Computed values

[r2SCAN+U] monoclinic CuHgMn2O6 (space group C2/m, monoclinic): E above hull = 31 meV atom⁻¹, theoretical density = 5.46 g/cm^3, heat of formation with spin-orbit effects included = -1.333 eV/atom
[LAK] hexagonal Xe (space group P63/mmc, hexagonal) (remark: doubtful: it includes the strain energy of another functional's geometry): total energy with respect to the body-centered cubic phase = -8.51 meV atom⁻¹
[r2SCAN] tetragonal MnAl4 (space group I4/m, tetragonal): total magnetic moment per atom = 0.00 μB/atom
[rev-vdW-DF2] orthorhombic SrO2 (space group Pna21, orthorhombic): ΔHf = -2.11 eV/atom [expt.: SrO2 (I4/mmm): formation enthalpy -153.6 kcal/mol, or -2.22 eV/atom (298 K)]